Simulation summary

LiYb3Cd2 (P-3m1) was studied in r²SCAN, where its bare plasma frequency ω_pl equals 3.44 eV, its v_F,rms equals 3.45 ×10⁵ m/s, its ρ_0λ product equals 15.9 ×10⁻¹⁶ Ω m², its minimum plasma frequency equals 3.39 eV, its highest plasma frequency ω_p in any direction equals 3.54 eV and its ρλ along the most favorable axis equals 15.4 ×10⁻¹⁶ Ω m². hexagonal Sc2Al (P6_3/mmc) was studied in vdW-DF3-opt2, where its magnetization M equals 0.0 Bohr magnetons per atom. Within HSE06, tetragonal Tl4SnSe3 (I4/mcm) is found to have a calculated band gap including spin-orbit coupling of 0.10 eV. Within Eliashberg theory (on r²SCAN's linear response, with PBEsol's spin-orbit correction), rhombohedral CaYOsIr3 (R3m) (spin-orbit: if heavy) is found to have a r2SCAN superconducting transition temperature from isotropic Eliashberg theory including any spin-orbit correction of 6.8 K, an anisotropic Eliashberg Tc with the r2SCAN functional (incl. SOC correction, if any) of 7.4 K, a total EPC strength of 0.96, an electron-phonon-coupling-weighted log-average phonon energy of 10.7 meV, a γ (r2SCAN, with SOC correction if any) of 20.82 mJ/(mol K²) and a r2SCAN London penetration depth λ_L in the clean limit, including any SOC correction of 93 nm. cubic ordered Hf0.5Zr0.5Mo2 (F-43m) was studied in r²SCAN, where its bulk modulus equals 201 GPa. tetragonal VFe5 (P4/mmm) was studied in r²SCAN + spin-orbit coupling, where its orbital magnetic moment of vanadium with spins along c equals -0.024 μB and its V orbital moment for magnetization along the a axis equals -0.026 μB. triclinic VS4At (P-1) was studied in r²SCAN+rVV10, where its density of states at the Fermi energy equals 0.23 per eV per atom. monoclinic Pt7Ga3 (C2/m) was studied in r²SCAN, where its elastic shear modulus equals 57.9 GPa, its E-modulus equals 160 GPa, its Poisson's ratio equals 0.38, its mass density equals 17.5 g/cc, its B equals 220 GPa and its universal elastic anisotropy (A_U) equals 0.19. In experiments on KMgF3 (Pm-3m), the static permittivity is 5.98. perovskite potassium magnesium fluoride (Pm-3m) was studied in r²SCAN, where its ε(0) equals 6. Within r²SCAN, Ti2Pd on AlN(000-1) is found to have an interface energy E_int of 1.79 J/m^2. Within r²SCAN, tetragonal Ca2Pd4AlSi3 (P-4m2) is found to have a density of states at the Fermi energy of 0.48 per eV per atom. Within r²SCAN+rVV10, TlNbOBr4 (C2) is found to have a bulk modulus of 21 GPa.